| Crystal | Symmetry | Functional | Result |
|---|---|---|---|
| orthorhombic Y5Ni8Cu4 | Imm2, no. 44 | DFT-r2SCAN | unit cell volume 539.6 Å³; number of formula units Z 2 |
| orthorhombic K2NiAs2 | Cmcm, no. 63 | DFT-PBE | unit cell volume 545.8 Å³; number of atoms in the cell 20 |
| cubic Cr2WN4 | Fd-3m, no. 227 | DFT-PBE | unit-cell volume 590.2 Å³; number of atoms in the cell 56 |
| tetragonal La2Y6Ag3Au | I4mm, no. 107 | SOGGA | unit cell volume 621.0 Å³; number of formula units Z 2; volume per atom 25.88 Å³ |
| orthorhombic SrPtAl3 | Pnma, no. 62 | DFT-r2SCAN | conventional cell volume (Z = 4) 409.0 Å³ |
| hexagonal Zr3Rh2AuAl3 | P-62m, no. 189 | PET-MAD-S 1.6 (machine-learned potential) | unit-cell volume (Z = 1) 158.5 Å³ |
| Ni5Cu2 | Immm | DFT-r2SCAN | cell volume V 150.5 Å³; number of atoms in the cell 14 |
| triclinic Ta2NbN3S3 | P-1, no. 2 | DFT-r2SCAN | unit-cell volume (Z = 2) 324.2 Å³ |
| orthorhombic Zn(C4H6N2)(HPO3) | P2_12_12_1, no. 19 | r2SCAN+rVV10 | volume of the unit cell 705.6 Å³; number of formula units Z 4 |
| monoclinic NaGeNbO5 | P2_1/c, no. 14 | r2SCAN+rVV10 | volume of the conventional unit cell 405.4 Å³; number of formula units Z 4 |
| rhombohedral Sn3ZnSSe3 | R3m, no. 160 | DFT-PBEsol | cell volume (hexagonal axes, Z = 3) 577.1 Å³ |
| monoclinic Co5Ge | C2/m, no. 12 | DFT-r2SCAN | unit cell volume 267.1 Å³; number of atoms in the cell 24; volume per atom 11.13 Å³ |
| tetragonal CsGe6Nb24Te24 | P4/m, no. 83 | r2SCAN+rVV10 | unit cell volume (55 atoms) 1601 Å³; volume per atom 29.11 Å³ |
| Sb2O5 | Cc | DFT-r2SCAN | cell volume V (28 atoms) 460.6 Å³ |
| triclinic TiMo6S8 | P1, no. 1 | DFT-r2SCAN | unit cell volume (Z = 1) 268.9 Å³ |
| monoclinic SnGeTe2 | Cm, no. 8 | DFT-r2SCAN | unit cell volume (16 atoms) 491.2 Å³ |